When cubic titanium tetrabromide is calculated with PBE0, the conventional cell volume (40 atoms) is 1905 Å³.

We ran MACE-MPA-0 (machine-learned potential) on Mg2Cu3Bi in R-3m, no. 166 and found that its volume of the conventional unit cell (hexagonal axes, 18 atoms) is 338.5 Å³.

We ran r2SCAN on La2NiSnO6 in P21/c, no. 14 and found that its volume of the conventional unit cell is 258.2 Å³ and its number of atoms in the cell is 20.

We ran r2SCAN on V3HfCN3 in I4mm and found that its conventional cell volume (16 atoms) is 153.6 Å³ and its volume per atom is 9.598 Å³.

When Ba4Te3O in Pm-3m, no. 221 is calculated with PET-MAD-S 1.6 (machine-learned potential), the unit-cell volume (8 atoms) is 316.1 Å³ and the volume per atom is 39.51 Å³.

We ran PBEsol on TaNbCo4 in Cmc21, no. 36 and found that its unit cell volume is 293.3 Å³ and its number of formula units Z is 4.

When Mg3PtAu2 in P4/mmm, no. 123 is calculated with MACE-MPA-0 (machine-learned potential), the unit cell volume (Z = 1) is 103.5 Å³.

We ran r²SCAN+rVV10 on Ga3P4 in P-1, no. 2 and found that its conventional cell volume (28 atoms) is 552.7 Å³.